At the HSE06 level, ordered Mg0.25Zn0.75Se0.75Te0.25 in R3m, No. 160 shows a cell volume (hexagonal axes) of 610.9 Å³ and a number of atoms in the cell of 24. According to r2SCAN, Sr5Pd2 in C2/c, No. 15 has a cell volume (28 atoms) of 1038 Å³. At the PBE+D3 level, CdCl2-type NiCl2 in R-3m, No. 166 (remark: D3 may have made this false) shows a cell volume (hexagonal axes, Z = 3) of 176.1 Å³ and a volume per atom of 19.57 Å³. At the PBEsol level, Y2TeO6 in R-3, No. 148 shows a cell volume (hexagonal axes, 27 atoms) of 463.1 Å³. At the HSE03 level, CsSbTe2 in R3m, No. 160 shows a cell volume (hexagonal axes) of 474.1 Å³ and a number of atoms in the cell of 12. According to r2SCAN, CrNi2 in I4/mmm has a cell volume of 67.02 Å³, a number of formula units Z of 2 and a volume per atom of 11.17 Å³. According to mBEEF, cubic Laves phase HfNi2 has a cell volume of 316.0 Å³ and a number of atoms in the cell of 24. According to r2SCAN, ordered GaAs0.5P0.5 in P-4m2, No. 115 has a cell volume of 171.8 Å³ and a number of atoms in the cell of 8. At the r2SCAN level, Co3Ru3In2Al4 in P4/mmm shows a cell volume (12 atoms) of 163.0 Å³. According to r2SCAN, rocksalt CaO in Fm-3m, No. 225 has a cell volume (Z = 4) of 111.0 Å³. At the TPSS level, Tl3AsSe3 in R3m, No. 160 shows a cell volume (hexagonal axes, 21 atoms) of 620.2 Å³ and a volume per atom of 29.53 Å³. At the PBEsol level, AlSF in P4/nmm shows a cell volume of 79.85 Å³, a number of atoms in the cell of 6 and a volume per atom of 13.31 Å³.